MgZn<sub>5</sub> (P-62m, no. 189) / r2SCAN meta-GGA / conventional cell volume (Z = 1) 92.41 Å³ / volume per atom 15.40 Å³
YSiO (R-3m, no. 166) / DFT (PBEsol) / unit cell volume (hexagonal axes) 302.7 Å³ / number of atoms in the cell 18
dibarium stannate (Pbam, no. 55) / DFT (PBEsol) / conventional cell volume (14 atoms) 231.9 Å³ / volume per atom 16.57 Å³
IrCoAl<sub>2</sub> (P4/mmm, no. 123) / SevenNet-0 (machine-learned potential) / unit cell volume 50.66 Å³ / number of atoms in the cell 4
YPtBi (F-43m) / CHGNet 0.3.0 (machine-learned potential) / unit cell volume 309.4 Å³ / number of atoms in the cell 12
AgAuCl<sub>2</sub> (Pccm, no. 49) / vdW-DF-cx / volume of the unit cell 193.8 Å³ / number of formula units Z 2
K3Tl2RhO6 (C2/m) / r2SCAN meta-GGA / unit cell volume 354.0 Å³ / number of atoms in the cell 24 / volume per atom 14.75 Å³
β-germanium(IV) nitride (P6<sub>3</sub>/m, no. 176) / DFT (PBE) / cell volume (14 atoms) 177.7 Å³
PdPt<sub>6</sub> (C2/m, no. 12) / SevenNet-0 (machine-learned potential) / unit cell volume 219.7 Å³ / number of atoms in the cell 14
Zr<sub>2</sub>V<sub>2</sub>C<sub>3</sub>Si (Imm2, no. 44) / r2SCAN meta-GGA / volume of the conventional unit cell 201.4 Å³ / number of formula units Z 2
SiSb4Te7 (P-3m1) / r²SCAN+rVV10 / volume of the unit cell 377.5 Å³ / number of atoms in the cell 12
InAlPAs (Pmn2<sub>1</sub>, no. 31) / PET-OMat-S (machine-learned potential) / unit-cell volume 198.1 Å³ / number of formula units Z 2 / volume per atom 24.77 Å³
NiAl<sub>2</sub> (P2<sub>1</sub>/m, no. 11) / r2SCAN meta-GGA / unit cell volume 79.60 Å³ / number of atoms in the cell 6
Mg<sub>2</sub>Zn<sub>2</sub>OTe<sub>3</sub> (Cm, no. 8) / DFT (PBEsol) / volume of the unit cell 385.6 Å³ / number of atoms in the cell 16 / volume per atom 24.10 Å³
CdHgS<sub>2</sub> (Cm, no. 8) / r2SCAN meta-GGA / unit cell volume 205.8 Å³ / number of formula units Z 2
Cs<sub>3</sub>AgMn<sub>2</sub>Cl<sub>9</sub> (P-3m1, no. 164) / r²SCAN+U+rVV10 / unit cell volume 394.3 Å³ / number of atoms in the cell 15 / volume per atom 26.29 Å³